First-principles data

## Cu₂SSe₂Si (Cmc2₁)
HSE06 results
computed direct band gap: 2.10 eV
computed band-gap energy (incl. SOC): 1.88 eV

## HfNi₂Zn (Fm-3m)
r²SCAN results
remark: metallic, and in good metals electrons carry most of the heat
B/G: 3.25
longitudinal sound velocity: 4.65 km/s
S-wave velocity VS: 2.17 km/s
average sound velocity: 2.45 km/s
Debye temperature TD: 306 K
minimal lattice thermal conductivity (k_min): 0.88 W m-1 K-1

## Ag₂BaS₂SiTe₂ (C2)
r²SCAN+rVV10 results
density: 5.45 g/cc

## As2O3 (P21)
r²SCAN+rVV10 results
energy difference ΔE (non-polar reference minus polar structure): -4.4 meV/atom

## C₁₁H₈Br₂ (P2₁)
r²SCAN+rVV10 shifted to the HSE06 gap results
computed energy difference ΔE (absorption onset minus band gap): 0.22 eV
direct absorption edge (α = 10 μm⁻¹): 3.26 eV
coefficient of direct absorption for 589 nm light: 0.00 per μm
limiting efficiency of a 0.5-micrometre-thick solar cell based on the direct absorption spectrum: 2.2 %

## PtS₃Se₃Zr₂ (P3m1)
r²SCAN+rVV10 results
unit-cell parameter a: 3.690 Å
c: 17.40 Å
density: 5.751 g/cc
mean nearest-neighbour (NN) spacing: 2.551 Å

## LaO₉V₃ (P2₁/m)
r²SCAN results
E above hull: 15 meV/atom
cohesive energy of the solid: 6.18 eV/atom
density: 4.19 g/cc

## cuspidine-type Ga₂La₄O₉
HSE06 results
computed band gap Eg: 5.3 eV